| Formula | Space group | System | Functional | Result |
|---|---|---|---|---|
| Cu₂ScGaS₄ | I4̄ | - | r²SCAN | lowest q = 0 optical phonon frequency ν_opt (minus sign if imaginary) 74.51 1/cm |
| TiNbGe₂Si₂ | F222 | - | GGA-PBEsol | lowest q = 0 optical phonon frequency ν_opt (minus sign if imaginary) 126.8 1/cm; EPC constant λ 0.207; 300 K electron mean free path 17.17 nm |
| RaCd₂Sb₂ | P3̄m1 | at 6 GPa | GGA-PBEsol | lowest q = 0 optical phonon frequency ν_opt (minus sign if imaginary) 43.24 1/cm |
| SbCl₂Br | P1 | - | LDA | lowest q = 0 optical phonon frequency ν_opt (minus sign if imaginary) 47.37 1/cm |
| NaRhBr₆ | R3̄ | - | r²SCAN | lowest q = 0 optical phonon frequency ν_opt (minus sign if imaginary) 53.06 1/cm |
| CaBiN | Pmmn | - | LDA | lowest q = 0 optical phonon frequency ν_opt (minus sign if imaginary) 57.12 1/cm |
| ZnAsI | Cmcm | - | LDA | lowest q = 0 optical phonon frequency ν_opt (minus sign if imaginary) 30.49 1/cm |
| Zr5Ru3 | P4/mmm | - | GGA-PBEsol | lowest q = 0 optical phonon frequency ν_opt (minus sign if imaginary) 63.09 1/cm |
| Ba₄SeS₅ | Cm | - | GGA-PBEsol | lowest q = 0 optical phonon frequency ν_opt (minus sign if imaginary) 42.08 1/cm; one-third of the trace of the high-frequency dielectric tensor 6.780; long-wavelength index of refraction (isotropic average) 2.604 |
| Sc2RuPt | P4/mmm | +1% biaxial strain in the (100) plane | GGA-PBEsol | lowest q = 0 optical phonon frequency ν_opt (minus sign if imaginary) 122.6 1/cm |
| BeZn3S4 | P-4m2 | - | r²SCAN | lowest q = 0 optical phonon frequency ν_opt (minus sign if imaginary) 82.85 1/cm; one-third of the trace of the high-frequency dielectric tensor 5.314; long-wavelength index of refraction (isotropic average) 2.305; double refraction (n_e − n_o) 0.017 |
| PtAuBi3 | P21/m | on the lattice of NiAuBi3 | GGA-PBEsol | lowest q = 0 optical phonon frequency ν_opt (minus sign if imaginary) 32.88 1/cm |
| In₃AlN₃Sb | Cm | - | r²SCAN | lowest q = 0 optical phonon frequency ν_opt (minus sign if imaginary) 76.66 1/cm |
| Rb₂CdF₂I₂ | I4/mmm | - | HSE06 | lowest q = 0 optical phonon frequency ν_opt (minus sign if imaginary) 35.65 1/cm |
| LaSbS₂F₂ | Pmn2₁ | biaxially strained by +0.75% in the (001) plane | GGA-PBEsol | lowest q = 0 optical phonon frequency ν_opt (minus sign if imaginary) -48.30 1/cm; one-third of the trace of the high-frequency dielectric tensor 7.074; long-wavelength index of refraction (isotropic average) 2.660 |
| HfTiPt₂W₂ | Imm2 | in the HfTiNi₂W₂ lattice | GGA-PBEsol | lowest q = 0 optical phonon frequency ν_opt (minus sign if imaginary) -35.21 1/cm |